DFT results

Ti3S2Te4 [P3m1] by rev-vdW-DF2 => E_form -0.97 eV atom⁻¹
orthorhombic Y₆In₅Ga intermetallic [Cmmm, orthorhombic] by r2SCAN => E_form -0.60 eV atom⁻¹
triclinic C₁₈H₂₀N₄ [P-1, triclinic] by r2SCAN+rVV10 => E_form -0.02 eV atom⁻¹
monoclinic Cu₅Ag₂ intermetallic [C2/m, monoclinic] by r2SCAN => E_form 0.09 eV atom⁻¹
monoclinic CsK₂Mn₃(P₂O₇)₂Cl [P2/c, monoclinic] by r2SCAN+U => E_form -2.49 eV atom⁻¹
orthorhombic lithium oxide Li₂O₂ [Pnma, orthorhombic] by r2SCAN => E_form -1.51 eV atom⁻¹ [experiment: Li2O2 (P63/mmc): formation enthalpy -151.7 kcal/mol (298 K)]
Mo12PtGe3 [Pmmm] by r2SCAN => E_form -0.15 eV atom⁻¹
hexagonal niobium ruthenium silicide NbRuSi [P-62m, hexagonal] by HSE06 (remark: doubtful: it includes the strain energy of another functional's geometry) => E_form -0.81 eV atom⁻¹
orthorhombic WNiRhPt₃ intermetallic [Cmcm, orthorhombic] by r2SCAN => E_form -0.15 eV atom⁻¹
spodumene (LiAlSi₂O₆) by revPBE => E_form -2.60 eV atom⁻¹ [experiment: formation enthalpy -3053.5 kJ/mol (spodumene, 298.15 K)]
HfNi2Pt [Cmcm] by r2SCAN => E_form -0.75 eV atom⁻¹
R-phase BiFeO₃ by SCAN+rVV10 => E_form -1.50 eV atom⁻¹
orthorhombic Mg₂CuIn intermetallic [Amm2, orthorhombic] by r2SCAN => E_form -0.05 eV atom⁻¹
trigonal iron palladium oxide FePd₂O₆ [P-31m, trigonal] by r2SCAN+rVV10 => E_form -0.70 eV atom⁻¹
tetragonal Ru₂NiSn intermetallic [P4/mmm, tetragonal] by LDA => E_form 0.12 eV atom⁻¹
monoclinic Cs₂(H₃PO₄)(SeO₄) [P2₁/c, monoclinic] by r2SCAN => E_form -1.61 eV atom⁻¹